Calculated properties

With r2SCAN, we obtain for BaMn2Ge2 (space group I4/mmm) (remark: metallic, and in good metals electrons carry most of the heat) a Wiedemann–Franz estimate of the electron thermal conductivity in PBEsol at 300 K of 9.3 W/(m·K), a ratio of bulk to shear moduli (K/G) of 1.24, a longitudinal sound velocity of 4.48 km s⁻¹, a transverse wave speed cT of 2.79 km s⁻¹, an average elastic wave velocity vm of 3.08 km s⁻¹, a ΘD of 327 K and a minimum lattice contribution to the thermal conductivity of 0.71 W/(m·K).